Simulation summary

Calculations on monoclinic Bi3SbTe6 (space group P21/m) with HSE06+D3 yield a unit-cell volume (Z = 2) of 653.8 Å³ and a volume per atom of 32.69 Å³.

Calculations on triclinic Mn3Sb5O9I3 (space group P-1) with r2SCAN+U+rVV10 yield a unit-cell volume (40 atoms) of 808.0 Å³.

With DFT (r2SCAN), we obtain for Y2TaC2 (space group C2/c) a unit-cell volume (20 atoms) of 346.2 Å³.

Calculations on triclinic InI2Br (space group P1) with r2SCAN+rVV10 yield a unit-cell volume of 293.6 Å³, a number of formula units Z of 2 and a volume per atom of 36.70 Å³.

With r2SCAN+rVV10, we obtain for rhombohedral GaCoLa2O6 (space group R-3) a unit-cell volume (hexagonal axes) of 337.2 Å³ and a number of atoms in the cell of 30.

With DFT (r2SCAN), we obtain for orthorhombic TiGa2O5 (space group Pnma) a unit-cell volume (Z = 4) of 357.4 Å³ and a volume per atom of 11.17 Å³.

With DFT (LDA), we obtain for MoReS4 (space group P-6m2) a unit-cell volume of 99.79 Å³ and a number of atoms in the cell of 6.

With PBE+D3, we obtain for pyrochlore Y2Ti2O7 (space group Fd-3m) a unit-cell volume of 1029 Å³, a number of atoms in the cell of 88 and a volume per atom of 11.69 Å³.

With r2SCAN+D4, we obtain for triclinic C4H8PO4N3 (space group P1) a unit-cell volume (Z = 1) of 186.6 Å³ and a volume per atom of 9.330 Å³.

With r2SCAN+rVV10, we obtain for monoclinic C3H7O5P (space group P21/c) a unit-cell volume (64 atoms) of 567.7 Å³ and a volume per atom of 8.870 Å³.

Calculations on Cd2Hg2Se3S (space group Pm) with DFT-PBEsol yield a unit-cell volume of 221.8 Å³ and a number of formula units Z of 1.

Calculations on Li2Mn3TaO8 (space group C2/m) with PET-OMat-S (machine-learned potential) yield a unit-cell volume of 319.8 Å³ and a number of formula units Z of 2.

Calculations on Cs3W2Cl9 (space group P63/mmc) with r2SCAN+U+rVV10 yield a unit-cell volume (28 atoms) of 812.3 Å³.

Calculations on hexagonal CdMg2Se3 (space group P63mc) with r2SCAN+rVV10 yield a unit-cell volume (Z = 2) of 322.0 Å³.

With DFT-PBE, we obtain for Ti (space group Fm-3m) a unit-cell volume of 69.52 Å³ and a number of atoms in the cell of 4.

With r2SCAN+rVV10, we obtain for monoclinic Sn2Al2GaInZn2N8 (space group Pc) a unit-cell volume (32 atoms) of 400.6 Å³.

With DFT (r2SCAN), we obtain for tetragonal Pd4Fe (space group I4/m) a unit-cell volume of 145.2 Å³ and a number of formula units Z of 2.

Calculations on monoclinic Ir4Mg7La3 (space group C2/m) with DFT (r2SCAN) yield a unit-cell volume (28 atoms) of 603.4 Å³.

With SG4, we obtain for triclinic GaAlPd2Te8 (space group P-1) a unit-cell volume of 294.3 Å³ and a number of formula units Z of 1.

With DFT-PBEsol, we obtain for tetragonal ScKO2 (space group P4/nmm) a unit-cell volume (8 atoms) of 130.7 Å³.

Calculations on tetragonal TaAu2CuSe4 (space group P-42m) with DFT-PBE yield a unit-cell volume (8 atoms) of 216.1 Å³ and a volume per atom of 27.01 Å³.

With DFT (r2SCAN), we obtain for orthorhombic CdZn3Cu2Ru2 (space group Fmmm) a unit-cell volume of 438.9 Å³, a number of formula units Z of 4 and a volume per atom of 13.71 Å³.

With PET-OMat-S (machine-learned potential), we obtain for monoclinic RhLaGe (space group C2/m) a unit-cell volume (12 atoms) of 269.9 Å³.

Calculations on hexagonal AlTiHf (space group P63/mmc) with MACE-MPA-0 (machine-learned potential) yield a unit-cell volume of 108.9 Å³, a number of formula units Z of 2 and a volume per atom of 18.15 Å³.

Calculations on LiScS2 (space group R-3m) with r2SCAN+rVV10 yield a unit-cell volume (hexagonal axes, 12 atoms) of 212.3 Å³.

With mBEEF, we obtain for rhombohedral ZrLa2SrO6 (space group R3) a unit-cell volume (hexagonal axes) of 483.7 Å³ and a number of atoms in the cell of 30.

With MACE-MPA-0 (machine-learned potential), we obtain for tau-manganese aluminum (space group P4/mmm) (remark: doubtful: it relaxed to a cell whose proportions differ from the given one's by over 8%) a unit-cell volume (Z = 1) of 26.69 Å³ and a volume per atom of 13.34 Å³.

Calculations on tetragonal VHfTi8Ge6 (space group I-42m) with DFT (r2SCAN) yield a unit-cell volume (Z = 2) of 512.2 Å³ and a volume per atom of 16.01 Å³.

With r2SCAN+rVV10, we obtain for C19H15N3O (space group P-1) a unit-cell volume of 703.0 Å³, a number of atoms in the cell of 76 and a volume per atom of 9.250 Å³.

With DFT (r2SCAN), we obtain for Cd4ZnSe5 (space group Imm2) a unit-cell volume of 550.3 Å³ and a number of formula units Z of 2.

With DFT-PBEsol, we obtain for CdZnS2 (space group P-4m2) a unit-cell volume (4 atoms) of 87.63 Å³.

Calculations on tetragonal SnCdTl2Se4 (space group I-42m) with DFT (r2SCAN) yield a unit-cell volume (Z = 2) of 461.9 Å³.